First-principles data

According to r2SCAN meta-GGA, Mo3Se3I (space group R-3, no. 148) has a ⟨q_Bader⟩(Mo) of 0.84 e, a ⟨q_Bader⟩(Se) of -0.73 e and a ⟨q_Bader⟩(I) of -0.32 e.